DFT results

Within PBEsol, HfZrB (space group P2/m, no. 10) is found to have a unit cell volume (Z = 4) of 193.6 Å³.
Ca2HfZrO6 (space group C2/m, no. 12) was studied in HISS+SOC, where its unit cell volume (20 atoms) equals 249.0 Å³.
TiWMoCo (space group Imm2, no. 44) was studied in PET-OMat-S (machine-learned potential), where its unit cell volume equals 118.2 Å³ and its number of formula units Z equals 2.
L1₁-ordered CuPt was studied in LAK, where its unit cell volume (hexagonal axes) equals 85.80 Å³, its number of atoms in the cell equals 6 and its volume per atom equals 14.30 Å³.